DFT results

With r2SCAN+rVV10, we obtain for SnLa2Se (I41/amd) a ρλ along the worst axis of 82.3 ×10⁻¹⁶ Ω m².
Calculations on BaSbSe2F (P4/nmm) with HSE06 yield a theoretical VBM–CBM gap of 0.3 eV.
With r2SCAN with HSE06 band edges, we obtain for a Cs-site vacancy in LiCsCN2 (P2/c) (remark: further charges may be stable) a (0/-1) charge transition level above the VBM of 0.73 eV and a (0/-1) charge transition level below the CBM of 3.28 eV.
With r²SCAN, we obtain for Ga5Co2Zr (I4/mmm) a net magnetization of 0.1 Bohr magnetons per atom.
Calculations on stannite-type CoCu2SiS4 with r2SCAN and PBEsol+U yield an εs of 12.
Calculations on electrons in bismuth metaphosphate (BiP3O9) (P21/c) with r2SCAN + SOC yield a Seebeck coefficient (1e+18 cm⁻³ doping, 300 K) of -681 uV/K, a Seebeck coefficient (1e+19 cm⁻³ doping, 300 K) of -483 uV/K, a Seebeck coefficient (1e+20 cm⁻³ doping, 300 K) of -286 uV/K and a Seebeck coefficient (1e+21 cm⁻³ doping, 300 K) of -104 uV/K.
With r2SCAN+rVV10 with HSE06 band edges, we obtain for an Al atom occupying a Zn lattice site in chalcopyrite zinc tin antimonide (in the growth environment that most promotes this defect) a defect formation energy at the valence band maximum (q = +1) of 0.06 eV and a defect formation energy at the valence band maximum (q = 0) of 0.63 eV.
With r2SCAN+rVV10, we obtain for InNaTe2 (I4/mcm) a density of 5.29 g/cm^3, a formation energy ΔEcp relative to the most competing phases of -20 meV atom⁻¹ and an atomization energy per atom of 2.93 eV/atom.
Calculations on La2Ru3Zn (R-3m) with r2SCAN + SOC yield a μ_orb of La (spins ∥ a) of -0.001 μ_B.
With PBE0, we obtain for an Al atom occupying an Y lattice site in cubic yttrium oxide a (+2/+1) charge transition level above the VBM of 1.00 eV, a (+1/0) charge transition level above the VBM of 1.25 eV and a (0/-1) charge transition level above the VBM of 5.70 eV.
Calculations on Y4SeS2 (R-3m) with LDA yield a density of states within about 0.2 eV of the Fermi energy of 0.579 states/eV per atom.
With r²SCAN, we obtain for Cu3Ba2NaO6 (Fmmm) an antiferromagnetic-to-paramagnetic transition temperature of 17 K, a mean-field estimate of the ordering temperature of 72 K, a Weiss temperature θW of 41 K, a spin-wave bandwidth of 66 meV and a spin-wave velocity along the fastest direction of 3.5 km/s.